| formula | symmetry | system | method | remark | result |
|---|---|---|---|---|---|
| BaPdP2O8 | C2/m, no. 12 | Pd interstitial | r2SCAN with HSE06 band edges | further charges may be stable | unpaired electrons (charge +1) 1; unpaired electrons (charge 0) 0.00 |
| Zn5Pt6Zr | C2/m, no. 12 | neutral missing Zn atom (site 1 of 3), 36 atoms per supercell | HSE06 | doubtful | density of states within about 0.4 eV of the Fermi level 0.201 states/eV per atom |
| Zn2NaCs3Cl8 | P-3m1, no. 164 | - | r2SCAN+rVV10 | - | field gradient Vzz (Na) -0.27 ×10²¹ V/m²; field gradient's asymmetry (Na) 0.00; quadrupole coupling size (Na) 0.677 MHz; highest NQR line (Na) 0.339 MHz; field gradient Vzz (Zn) -3.54 ×10²¹ V/m²; field gradient's asymmetry (Zn) 0.00 |
| In4ZnMg4 | I4/mmm, no. 139 | - | r2SCAN | - | nearest neighbours (Zn–In) 3.06 Å; nearest neighbours (Mg–Mg) 3.07 Å |
| Al2GaN3 | Cc, no. 9 | Mg-for-Ga substitution | r2SCAN with HSE06 band edges | further charges may be stable | emission width at 300 K (electron capture at charge 0) 0.52 eV |
| Ag2LaCa | Fm-3m, no. 225 | - | r2SCAN | - | reflectance (450 nm) 45 %; reflectance (550 nm) 42 %; reflectance (633 nm) 37 %; reflectance (650 nm) 40 % |
| Cu4BaS3 | Cmcm, no. 63 | Cl-for-S substitution, 8f site at (0, 0.35, 0.55), most favorable growth conditions for the defect | r2SCAN with HSE06 band edges | further charges may be stable; The perfect crystal gains by a distortion that a defect or a carrier set off in another calculation, so it is probably unstable at 0 K, and these numbers are for the undistorted form | formation energy with Fermi level in mid gap 1.20 eV |
| ZnFeY2C | P4/mmm, no. 123 | - | r2SCAN | - | log moment slope with log volume 1.28; hydrostatic bulk modulus 93.2 GPa |
| Al2CaS4 | Cccm, no. 66 | for T = 600 K | r2SCAN | - | frequency below which heat is carried (50%) 84 cm-1; frequency below which heat is carried (90%) 340 cm-1 |
| Fe11O12 | P-1, no. 2 | - | r2SCAN+U | - | electrons per atom (filled shells, Fe 3d) 6.1; band centre from the valence band top (filled shells, Fe 3d) -4.08 eV; electrons per atom (filled shells, O 2p) 5.2; band centre from the valence band top (filled shells, O 2p) -4.28 eV |
| RbAuSe | Pmma | - | r2SCAN+rVV10 | - | mean Bader charge (Rb) 0.81 e; mean Bader charge (Au) -0.15 e; mean Bader charge (Se) -0.65 e |
| TlCaH | P4/nmm, no. 129 | - | r2SCAN | - | volume 20.4 Å³/atom |
| Rb3VO4 | P-43m | - | vdW-DF | doubtful | hole mass (harmonic mean over directions) 2.710 m_e |
| NiBi4S7 | C2/m, no. 12 | - | r2SCAN | - | nearest neighbours (Ni–S) 2.34 Å; nearest neighbours (Bi–S) 2.61 Å |
| Bi4AlIn3 | P-43m, no. 215 | - | r2SCAN+rVV10 | - | density 6.91 g/cm³; energy above competing phases 11 meV/atom; cohesive energy 2.75 eV/atom; states at Fermi level 0.01 per eV per atom |
| NiSi2 | Fm-3m | dilute Fe solute | r2SCAN | it replaces Ni | heat of solution at saturation -0.64 eV; change of volume -5.3 Å³ per solute atom |
| Pnma Ca2Si(100)/P-3m1 ZrSe2(0001) | - | - | r2SCAN+rVV10 | - | work of separation 1.05 J/m²; shortest distance across 2.86 Å |
| moissanite-6H (SiC) | - | Si interstitial | r2SCAN with HSE06 band edges | further charges may be stable | transition level above valence band (+4/+2) 1.25 eV; transition level below conduction band (+4/+2) 1.67 eV; transition level above valence band (+2/+1) 2.49 eV; transition level below conduction band (+2/+1) 0.42 eV; transition level above valence band (+1/0) 2.50 eV; transition level below conduction band (+1/0) 0.41 eV |
| Fe3Mn4ZnN8 | P-4m2, no. 115 | - | r2SCAN | - | shear modulus 54 GPa; Young's modulus 146 GPa |
| Sc2SbBi | P63/mmc, no. 194 | +1% (0001) biaxial strain | rSCAN | - | density of states within about 0.2 eV of the Fermi level 0.189 states/eV per atom |
| NpLa3O8 | Cmcm, no. 63 | - | r2SCAN | - | electrons per atom (filled shells, Np 5f) 3.5; band centre from the valence band top (filled shells, Np 5f) -2.19 eV; electrons per atom (filled shells, O 2p) 4.6; band centre from the valence band top (filled shells, O 2p) -1.90 eV |
| In4Cu3Ni5 | P3m1, no. 156 | Pd-for-Cu substitution (next to 5 In and 9 Ni), 1-in-9 replacement | HSE06 | - | substitution energy -0.77 eV |
| Nb3N2 | P63/mmc, no. 194 | - | r2SCAN+rVV10 | - | density 8.26 g/cm³; cohesive energy 7.05 eV/atom; states at Fermi level 0.558 per eV per atom |
| Ga2FeMn | P-1, no. 2 | - | r2SCAN | - | formation energy -0.11 eV/atom |